{"compound": "La3Ga5", "space_group": "No. 63", "method": "r2SCAN meta-GGA", "plasma frequency [eV]": 2.00, "√⟨v_F²⟩ [×10⁵ m/s]": 2.65, "resistivity–mean free path product (ρλ) [×10⁻¹⁶ Ω m²]": 35.2, "minimum plasma frequency [eV]": 1.61, "largest principal plasma frequency [eV]": 2.21, "product of bulk resistivity and mean free path (ρ_0λ) along the optimal axis [×10⁻¹⁶ Ω m²]": 29.9}
{"compound": "Na2CuP4O12", "space_group": "No. 15", "method": "r²SCAN and HSE06", "maximum polar-mode LO frequency ω_LO [cm-1]": 1323}
{"compound": "Cu8Ga2Al", "space_group": "No. 12", "method": "r2SCAN meta-GGA", "Al quadrupolar coupling magnitude [MHz]": 0.841, "highest nuclear quadrupole resonance frequency of aluminum [MHz]": 0.227}
{"compound": "NpPO4", "space_group": "No. 14", "method": "r²SCAN+U", "formation energy [eV per atom]": -3.19}
{"compound": "LuSCl", "space_group": "Pmmn", "method": "r²SCAN+rVV10", "electric field gradient V_zz at Lu [×10²¹ V/m²]": -4.03, "Lu-site field-gradient asymmetry parameter": 0.23, "Lu quadrupolar coupling magnitude [MHz]": 340, "highest nuclear quadrupole resonance frequency of lutetium [MHz]": 72.4, "electric field gradient V_zz at S [×10²¹ V/m²]": 1.14, "S-site field-gradient asymmetry parameter": 0.59}
{"compound": "L12 TmIn3", "method": "DFT (PBE)", "formation energy [eV per atom]": -0.36}
{"compound": "Sr2Al2GeO7", "space_group": "No. 4", "method": "r2SCAN meta-GGA", "elastic constant C46 [GPa]": -0.2}
{"compound": "RbLuCu2P2", "space_group": "No. 164", "method": "r2SCAN meta-GGA", "average volume per atom [A^3/atom]": 20.4}
{"compound": "YMnAsO6", "space_group": "No. 149", "method": "r2SCAN meta-GGA", "magnetic moment [μB/atom]": 0.00}
{"compound": "amorphous germanium-tellurium-selenium (5 at.% Ge, 52 at.% Te and 43 at.% Se)", "method": "r²SCAN+rVV10", "remark": "a learned potential made the glass; this method failed its lab check; its conductivities tend to be low", "harmonic (Allen-Feldman) thermal conductivity at 600 K [W m⁻¹ K⁻¹]": 0.132}
{"compound": "Ag0.15Ge0.15Sb0.2Se0.5 glass", "method": "r²SCAN+rVV10", "remark": "a learned potential made the glass; this method failed its lab check; its conductivities tend to be low", "harmonic (Allen-Feldman) thermal conductivity at 600 K [W m⁻¹ K⁻¹]": 0.184}
{"compound": "Ca6SnSe2S6", "space_group": "No. 225", "method": "TPSS", "electron effective mass m* [m0]": 0.38}
{"compound": "Ta3VMoSe10", "space_group": "No. 160", "method": "r²SCAN+rVV10", "Ta 5d orbital occupancy per atom": 3.9, "V 3d orbital occupancy per atom": 3.8, "vanadium 3d band centre (filled states only, Fermi level at zero) [eV]": -2.30, "Mo 4d orbital occupancy per atom": 5.2, "molybdenum 4d band centre (filled states only, Fermi level at zero) [eV]": -2.87, "Se 4p orbital occupancy per atom": 4.3}
{"compound": "BaNpO3", "space_group": "Pm-3m", "method": "HISS", "remark": "doubtful", "density of electronic states g(E) within roughly 0.2 eV on either side of the Fermi level [states/eV per atom]": 0.640, "spin polarisation in the vicinity of the Fermi level [%]": 100}
{"compound": "Fr3MnH6", "space_group": "No. 225", "method": "r²SCAN + spin-orbit coupling", "Mn orbital moment for magnetization along the a axis [μB]": -0.007}
{"compound": "Ba6FeCoC8", "space_group": "P-1", "method": "DFT (PBEsol)", "formation energy [eV per atom]": 0.05}
{"compound": "MgMn2(PO4)2", "space_group": "No. 38", "method": "r²SCAN + spin-orbit coupling", "anisotropy constant K [MJ/m³]": 0.046, "magnetocrystalline energy [meV per magnetic atom]": 0.021}
{"compound": "Cu2CdSnTe2Se2", "space_group": "No. 42", "method": "r²SCAN + spin-orbit coupling", "remark": "The undoped crystal's own electrons and holes change the coefficient by 10 μV/K or more up to 10¹⁹ per cm³ at 300 K, up to 10²⁰ at 600 K and up to 10²⁰ at 900 K, and the second set's often at heavier doping and lower temperature too. Those values, of which some even have their sign reversed, hang on the overlap, and on giving electrons and holes the same relaxation time. r2SCAN can close a real gap. HSE06 gives these bands a gap of 0.39 eV", "σ_cc/τ at zero doping and T = 300 K [×10¹⁸ per Ω m s]": 1.2, "σ_cc/τ at zero doping and T = 600 K [×10¹⁸ per Ω m s]": 2.9, "σ_cc/τ at zero doping and T = 900 K [×10¹⁸ per Ω m s]": 5.2}
{"compound": "SnGe2O4", "space_group": "No. 55", "method": "r2SCAN meta-GGA", "magnetic moment [μB/atom]": 0.00}
{"compound": "CsNiP3O9", "space_group": "No. 146", "method": "r²SCAN+U", "nearest-neighbour bond length d(P–O) [Å]": 1.48, "nearest-neighbour bond length d(Ni–O) [Å]": 2.05, "nearest-neighbour bond length d(Cs–O) [Å]": 3.03}
{"compound": "LaMgCu2(10-10)", "space_group": "No. 194", "system": "top layer 2 Mg, then LaCu2 and, on the other side, top layer LaCu2, then LaCu2", "method": "r2SCAN meta-GGA", "mean E_surf [J m-2]": 1.11, "mean tensile surface stress τ (in-plane average) [N/m]": 1.4}
{"compound": "hafnium zirconate", "space_group": "No. 65", "system": "titanium substituting for zirconium", "method": "HSE06 hybrid DFT", "remark": "further charges may be stable", "transition level (2+/0) above E_v [eV]": 0.48, "transition level (2+/0) below E_c [eV]": 4.82, "acceptor level (0/−) above E_v [eV]": 3.44, "acceptor level (0/−) below E_c [eV]": 1.87, "double acceptor level (−/2−) above E_v [eV]": 5.01, "double acceptor level (−/2−) below E_c [eV]": 0.29}
{"compound": "Pm-3n Nb3Sn(100) on P43212 ZnP2(001)", "method": "r²SCAN+rVV10", "smallest cross-interface atomic separation [Å]": 2.51, "interfacial dipole energy [eV]": -0.728}
{"compound": "C24H28LiN8PrS4", "space_group": "I-4", "method": "r²SCAN+rVV10 shifted to the HSE06 gap", "remark": "4f levels left out", "photon energy hν at the 1 per micron onset of direct absorption [eV]": 3.57, "computed E_onset − E_g [eV]": 0.23, "photon energy hν at the 10 per micron onset of direct absorption [eV]": 3.97, "direct contribution to the absorption coefficient at 589 nm [per μm]": 0.00, "ideal solar cell efficiency η (thickness L = 0.5 μm, direct absorption) [%]": 1.1}
{"compound": "distrontium stannate", "space_group": "No. 64", "system": "small electron polaron", "method": "r2SCAN meta-GGA", "remark": "no self-trapped carrier was found", "E_trap [eV]": 0.00}
{"compound": "Ca2Ir4Ga3Al", "space_group": "No. 115", "method": "r2SCAN meta-GGA", "average volume per atom [A^3/atom]": 18.1}
{"compound": "Ba3HfZr2O9", "space_group": "No. 164", "method": "HSE06 hybrid DFT", "electron effective mass m* [m0]": 0.48}
{"compound": "La3Ga4Si6", "space_group": "No. 164", "method": "r2SCAN meta-GGA", "K_0 [GPa]": 75}
{"compound": "hexagonal Pd2Ge", "method": "r2SCAN meta-GGA", "relative volume increase due to zero-point motion [% of volume]": 0.40, "volume V at T = 300 K [A^3/atom]": 15.26, "density at 300 K [g cm⁻³]": 10.36, "bulk modulus without zero-point or thermal effects [GPa]": 166, "B(0 K) [GPa]": 162, "B(300 K) [GPa]": 151, "measured": "density = 10.69 g/cm³ (Fe2P type, X-ray density)"}
{"compound": "BaSrRhP", "space_group": "Amm2", "method": "r²SCAN+rVV10", "450 nm reflectance [%]": 42, "550 nm reflectance [%]": 46, "633 nm reflectance [%]": 51, "650 nm reflectance [%]": 50}
{"compound": "RuSi(110) (P213)/BaAu2O4(112) (I41/a) junction", "method": "r²SCAN+rVV10 with HSE06 band edges", "valence-band offset (film minus the substrate) [eV]": 1.87, "conduction-band offset (film minus the substrate) [eV]": -0.437}
{"compound": "Ge(110) (Fd-3m)/CuInSe2(110) (I-42d) junction", "method": "r²SCAN+rVV10 with dielectric-dependent hybrid r²SCAN band edges", "valence-band offset (film minus the substrate) [eV]": 0.70, "measured": "the interface of Ge with CuInSe2: valence band offset = 0.48 eV (Ge's edge is the higher, amorphous Ge on fractured CuInSe2, photoemission)"}